DFT results

crystal	theory	unit-cell volume (28 atoms) [Å³]
parkerite-type Bi2Rh3S2	r2SCAN meta-GGA	562.2